crystal & symmetry & functional & result \\
\hline
monoclinic Zn$_{2}$AsPO$_{7}$ & Cm, #8 & r2SCAN meta-GGA & index of refraction (polarization at polar angle 40° from z, azimuth 180° from x) 1.782; n$_{b}$ 1.793; index of refraction (polarization at polar angle 50° from z, azimuth 0° from x) 1.816 \\
tetragonal AgZn$_{2}$AlTe$_{4}$ & I$\bar{4}$2m, #121 & r2SCAN meta-GGA & refractive index for light polarized perpendicular to the c axis 2.798; refractive index n$_{c}$ (E ∥ c) 2.792 \\
triclinic Li$_{3}$VO$_{4}$·8H$_{2}$O & P1, #1 & r2SCAN and r2SCAN+rVV10 & index of refraction (polarization at polar angle 5° from z, azimuth −57° from x) 1.532; index of refraction (polarization at polar angle 86° from z, azimuth 164° from x) 1.541; index of refraction (polarization at polar angle 87° from z, azimuth 74° from x) 1.550 \\
orthorhombic Sr$_{2}$SiSe$_{4}$ & Ama2, #40 & r2SCAN and r2SCAN+rVV10 & refractive index for polarisation parallel to the a-axis 2.261; n$_{b}$ 2.223; refractive index n$_{c}$ (E ∥ c) 2.286 \\
monoclinic Ba$_{2}$Ga$_{2}$SiO$_{7}$ & P2$_{1}$, #4 & r2SCAN meta-GGA & index of refraction (polarization at polar angle 23° from z, azimuth 180° from x) 1.757; n$_{b}$ 1.757; index of refraction (polarization at polar angle 67° from z, azimuth 0° from x) 1.762 \\